Calculated properties

AlGeSc (space group P4/nmm), (100) face, 11.6 Å film | r²SCAN | workfunction 3.85 eV
Ti2AlN (space group R3m), (10-11) surface, ending in N over Ti | r²SCAN | workfunction 4.67 eV